Crystal  Space group  Case  Method  Remark  Result
β-gallia  C2/m  (Ge(Ga)–Ti(Ga)) defect complex  HSE06  shallow levels aren't counted  upper limit of the stable charge-state range 2 e; most negative thermodynamically stable charge state 1 e
zinc-blende ZnSe  F-43m  interstitial H  HSE06  shallow levels aren't counted  upper limit of the stable charge-state range 1 e; most negative thermodynamically stable charge state -1 e
wurtzite ZnO  P63mc  Cl on O's site next to a vacancy of Zn  HSE06  shallow levels aren't counted  upper limit of the stable charge-state range 1 e; most negative thermodynamically stable charge state -1 e
monoclinic HfO2  P21/c  Ca on Hf's site next to Ca on Hf's site  HSE06  the host may rearrange around Ca_Hf–Ca_Hf(0); shallow levels aren't counted  upper limit of the stable charge-state range 0 e
sinoite (disilicon dinitride oxide)  -  (C(N)–H(i)) defect complex  HSE06  shallow levels aren't counted  upper limit of the stable charge-state range 0 e
h-boron nitride  -  (B(N)–C(N)) defect complex  HSE06  B_N–C_N(+3) may not be converged; shallow levels aren't counted  upper limit of the stable charge-state range 3 e
θ-aluminium oxide  -  V(O)  HSE06  shallow levels aren't counted  upper limit of the stable charge-state range 2 e; most negative thermodynamically stable charge state -1 e
silicon (Si)  -  (Pt(Si)–Se(Si)) defect complex  HSE06  shallow levels aren't counted  upper limit of the stable charge-state range 2 e; most negative thermodynamically stable charge state 0 e
4H-silicon carbide  P63mc  (Be(Si)–Ti(Si)) defect complex  HSE06  shallow levels aren't counted  upper limit of the stable charge-state range 0 e; most negative thermodynamically stable charge state -2 e
monoclinic zirconium oxide  -  (Mg(Zr)–Sc(Zr)) defect complex  HSE06  the host may rearrange around Mg_Zr–Sc_Zr(0); shallow levels aren't counted  upper limit of the stable charge-state range 0 e
zinc-blende InP  F-43m  Be on In's site next to N on P's site  HSE06  shallow levels aren't counted  upper limit of the stable charge-state range 2 e; most negative thermodynamically stable charge state -1 e
gallium(III) nitride (GaN)  -  (B(Ga)–B(Ga)) defect complex  HSE06  shallow levels aren't counted  upper limit of the stable charge-state range 1 e; most negative thermodynamically stable charge state 0 e